At the r2SCAN-L level, TiNiGe (P-62m) shows a unit cell volume of 124.7 Å³ and a number of formula units Z of 3.
At the r²SCAN level, HfZr3Se7S (C2) shows a unit cell volume of 634.1 Å³, a number of atoms in the cell of 24 and a volume per atom of 26.42 Å³.
According to GGA-PBEsol, NaClF2 (C2/m) has a unit-cell volume (8 atoms) of 134.6 Å³.
According to HSEsol, BaAgAs (P63/mmc) has a conventional cell volume (6 atoms) of 161.0 Å³ and a volume per atom of 26.84 Å³.
At the GGA-PBE level, TaSi4CGe4 (Imm2) shows a volume of the unit cell of 395.7 Å³ and a number of atoms in the cell of 20.
At the revTPSS level, CaV2O6 (C2/m) (remark: it relaxed far from the starting structure) shows a unit cell volume (18 atoms) of 279.0 Å³.
At the MACE-MPA-0 (machine-learned potential) level, Co2ZnSn4 (R-3m) shows a unit cell volume (hexagonal axes, Z = 3) of 410.2 Å³.
At the GGA-PBEsol level, SrMgSn (Pnma) shows a cell volume (12 atoms) of 344.9 Å³ and a volume per atom of 28.74 Å³.
According to GGA-PBEsol, SrInAs (P3m1) has a conventional cell volume (Z = 1) of 87.60 Å³.
According to PET-MAD-S 1.6+D3(BJ) (machine-learned potential), TeSbI (P3m1) has a volume of the conventional unit cell (3 atoms) of 108.2 Å³.
According to CHGNet 0.3.0+D3(BJ) (machine-learned potential), β-Si3N4 has a unit cell volume of 146.0 Å³ and a number of formula units Z of 2.
At the GGA-PBEsol level, CrRu5 (P1) shows a unit cell volume of 78.11 Å³ and a number of formula units Z of 1.
At the PBEsol+D4+SOC level, Ca2AsH (P4/nmm) shows a unit cell volume of 152.0 Å³ and a number of atoms in the cell of 8.
According to r²SCAN, Ca2P2Se6 (P21/c) has a unit cell volume of 506.4 Å³ and a number of formula units Z of 2.
According to SevenNet-0 (machine-learned potential), TiNbCo6 (P4/mmm) has a unit cell volume of 94.79 Å³ and a number of formula units Z of 1.
According to GGA-PBEsol, AlGaMgO4 (R3m) has a volume of the unit cell (hexagonal axes) of 217.0 Å³ and a number of formula units Z of 3.
According to PET-OMat-S (machine-learned potential), CeAg2In (P42/mmc) has a unit cell volume of 380.1 Å³ and a number of formula units Z of 4.
At the GGA-PBEsol level, Ba4Zr3TiO12 (P4/mmm) shows a unit cell volume (20 atoms) of 282.3 Å³.
According to GGA-PBEsol, LiAgCo2O4 (C2/m) has a cell volume (16 atoms) of 149.5 Å³.
According to GGA-PBEsol, TaO2 (P21/c) has a conventional cell volume of 138.6 Å³, a number of atoms in the cell of 12 and a volume per atom of 11.55 Å³.
According to r²SCAN, Li2PtPoO6 (Pnn2) has a unit cell volume (Z = 2) of 223.4 Å³ and a volume per atom of 11.17 Å³.
At the GGA-PBE level, SnF2 (P41212) shows a cell volume V of 239.9 Å³ and a number of atoms in the cell of 12.
According to r²SCAN, CdZn3Se4 (P-43m) has a cell volume V of 193.1 Å³ and a number of formula units Z of 1.
According to GGA-PBE, Mg2Zn2SeTe3 (R3m) has a cell volume (hexagonal axes) of 720.8 Å³ and a number of formula units Z of 3.